crystal	theory	Gibbs free energy of grain boundary segregation [eV]	segregation energy at the most favorable site [eV]	volume increase per atom of solute in solid solution [Å^3]
solid solution of lanthanum in tantalum at a temperature of 650 K	r²SCAN	-1.239	-1.485	7.796
solid solution of phosphorus in titanium at a temperature of 600 K	r²SCAN	-0.740	-1.053	-9.820